With PBEsol+D3, we obtain for MgCd4Se2Te3 in R3m a CBM effective mass of 0.07 m₀. With DFT (r2SCAN), we obtain for CsEuO2 in P6_3/mmc, #194 a CBM effective mass of 4.40 m₀. Calculations on CsRbRe2O8 in R-3m, #166 with DFT (r2SCAN) yield a CBM effective mass of 5.50 m₀. With DFT-LDA, we obtain for Pb2Ag2SeTeF2 in P4mm, #99 a CBM effective mass of 0.54 m₀. Calculations on Ca2Bi10O17 in Cm with r²SCAN+rVV10 yield a CBM effective mass of 1.50 m₀. With DFT (PBEsol), we obtain for Na4Br3F in Pm-3m a CBM effective mass of 0.36 m₀. With r²SCAN+rVV10, we obtain for Rb2KSbS4 in I-42m, #121 a CBM effective mass of 0.71 m₀. With r²SCAN+rVV10, we obtain for C3H3NOS2 in P21/c a CBM effective mass of 3.80 m₀. With DFT (r2SCAN), we obtain for Rb3CoRh2Se6 in C2/m a CBM effective mass of 0.41 m₀. Calculations on Al4SSe5 in C2/m, #12 with DFT (r2SCAN) yield a CBM effective mass of 0.23 m₀. Calculations on KBi(CO3)2 in C2/c with DFT (r2SCAN) yield a CBM effective mass of 2.00 m₀. Calculations on Mg3CdHg2Se2Te4 in P1, #1 with DFT (r2SCAN) yield a CBM effective mass of 0.13 m₀. Calculations on Zn3AsCl2I in Pm, #6 with TASK yield a CBM effective mass of 0.30 m₀. Calculations on MgCu2TiTe4 in I-4 with hybrid DFT (HSE06) (remark: doubtful) yield a CBM effective mass of 0.69 m₀. With DFT (PBEsol), we obtain for In2S2Se in I4_1md, #109 a CBM effective mass of 0.25 m₀. Calculations on BeZn3STe3 in R3m, #160 with DFT (PBEsol) yield a CBM effective mass of 0.16 m₀. Calculations on Fr2KGaCl6 in Fm-3m, #225 with AK13 yield a CBM effective mass of 1.43 m₀. With DFT (r2SCAN), we obtain for Si2Se3S in C2, #5 a CBM effective mass of 0.50 m₀. Calculations on Cs2Sn(PO4)2 in P-3, #147 with DFT (r2SCAN) yield a CBM effective mass of 0.61 m₀. With DFT (r2SCAN), we obtain for Y2TaNbO8 in I-4 (1 + 1 superlattice) a CBM effective mass of 2.85 m₀. Calculations on Na10SrSn12 in I-43m, #217 with DFT (r2SCAN) yield a CBM effective mass of 0.50 m₀. Calculations on AlTiTaO6 in P-31c, #163 with DFT (r2SCAN) yield a CBM effective mass of 1.30 m₀. With r²SCAN+rVV10, we obtain for C32H28N2S4 in P-1, #2 a CBM effective mass of 12.00 m₀. Calculations on ZnGa2STe2Se in P1, #1 with DFT (r2SCAN) yield a CBM effective mass of 0.23 m₀. With r²SCAN+rVV10, we obtain for Na2TaNbTe4 in P-6m2 a CBM effective mass of 0.54 m₀. With r²SCAN+rVV10, we obtain for C6H6BrNO2 in P2_1/c, #14 a CBM effective mass of 9.70 m₀. Calculations on Pb5S3Te2 in C2/m with optB88-vdW (remark: doubtful) yield a CBM effective mass of 0.15 m₀. Calculations on GaAl4N5 in I4/m, #87 (-3% uniaxial strain along [100]) with mTASK yield a CBM effective mass of 0.48 m₀. With r²SCAN+D3(BJ)-ATM, we obtain for Cd3ZnSeTe3 in R3m, #160 a CBM effective mass of 0.10 m₀. Calculations on IrPTe in P2_13, #198 with DFT (r2SCAN) yield a CBM effective mass of 0.70 m₀. With DFT (r2SCAN), we obtain for RaPbSO6 in P312, #149 a CBM effective mass of 0.43 m₀. With DFT (r2SCAN), we obtain for Na9LaSi4S12 in C2 a CBM effective mass of 4.20 m₀.